Computed values

Ca2TeI2 (R-3m) by r2SCAN+rVV10 → electron affinity (EA) of a single layer 3.35 eV, geometric thickness of one layer (without vdW radii) 7.21 Å, single-layer strain on separation from the parent crystal 0.0 %, layer-to-layer distance in the crystal 10.63 Å, distance of closest approach between atoms of different layers 4.29 Å